First-principles data

r2SCAN predicts that La7Zn3 (C2/m) has an elastic constant (C46) of -1.3 GPa.
r2SCAN predicts that Ti<sub>2</sub>GeC MAX phase has an elastic constant (C11) of 305 GPa, an elastic constant (C12) of 82.6 GPa, an elastic constant (C13) of 102 GPa, an elastic constant (C33) of 315 GPa and an elastic constant (C44) of 125 GPa.
r2SCAN+rVV10 gives SrGdCuSe<sub>3</sub> (Pnma) an elastic constant (C11) of 97.6 GPa, an elastic constant (C12) of 22.6 GPa, an elastic constant (C13) of 33.2 GPa, an elastic constant (C22) of 119 GPa, an elastic constant (C23) of 36.0 GPa and an elastic constant (C33) of 77.3 GPa.
r2SCAN predicts that CsRhF<sub>4</sub> (P-1) has an elastic constant (C11) of 57.8 GPa, an elastic constant (C12) of 14.7 GPa, an elastic constant (C13) of 14.9 GPa, an elastic constant (C22) of 23.8 GPa, an elastic constant (C23) of 19.0 GPa and an elastic constant (C33) of 36.3 GPa.
r2SCAN gives Ca2AgSi3 (Fmmm) an elastic constant (C44) of 34.0 GPa, an elastic constant (C55) of 68.8 GPa and an elastic constant (C66) of 33.2 GPa.
r2SCAN predicts that SrIrSn<sub>3</sub> (I4mm) has an elastic constant (C11) of 123 GPa, an elastic constant (C12) of 40.2 GPa, an elastic constant (C13) of 59.1 GPa, an elastic constant (C33) of 120 GPa, an elastic constant (C44) of 22.8 GPa and an elastic constant (C66) of 30.5 GPa.
r2SCAN predicts that Ba<sub>3</sub>BP<sub>3</sub>O<sub>12</sub> (Ibca) has an elastic constant (C11) of 116 GPa, an elastic constant (C12) of 35.1 GPa, an elastic constant (C13) of 37.1 GPa, an elastic constant (C22) of 143 GPa, an elastic constant (C23) of 41.8 GPa and an elastic constant (C33) of 110 GPa.
r2SCAN predicts that La<sub>15</sub>MgIn<sub>4</sub> (P4/mmm) has an elastic constant (C11) of 58.6 GPa, an elastic constant (C12) of 23.6 GPa, an elastic constant (C13) of 24.6 GPa, an elastic constant (C33) of 55.8 GPa, an elastic constant (C44) of 24.0 GPa and an elastic constant (C66) of 24.3 GPa.